{"formula": "LuPd(100) on Cu2ZnSnS4(001)", "xc": "r2SCAN+rVV10", "minimum atom–atom distance between film and substrate [Å]": 2.62, "interface dipole [eV]": -0.86}